With rSCAN, we obtain for Zr₂Al₃ (P4/m, #83) a cell volume V of 185.2 Å³ and a number of atoms in the cell of 10. With DFT-r2SCAN, we obtain for YScTa2Ir4Sb4 (Pm) a cell volume V (Z = 1) of 251.2 Å³ and a volume per atom of 20.93 Å³. Calculations on pyrite-type iridium dioxide with DFT-HSE06 yield a cell volume V (12 atoms) of 114.2 Å³ and a volume per atom of 9.516 Å³. With MACE-MPA-0 (machine-learned potential), we obtain for Ta₂W₂Ru (I4/mmm, #139) a cell volume V (10 atoms) of 164.2 Å³. Calculations on tungsten hexachloride (WCl₆) (R3̄, #148) with BLYP (remark: it relaxed far from the starting structure) yield a cell volume V (hexagonal axes) of 2887 Å³ and a number of atoms in the cell of 21. With PBE+D3(BJ), we obtain for W3NbS4Te4 (P3m1) a cell volume V (Z = 1) of 249.2 Å³. Calculations on LaTiIr₂Zn (I4̄m2, #119) with DFT-r2SCAN yield a cell volume V of 192.0 Å³ and a number of atoms in the cell of 10. With r²SCAN+rVV10, we obtain for rock-salt erbium bismuthide a cell volume V (Z = 4) of 240.9 Å³.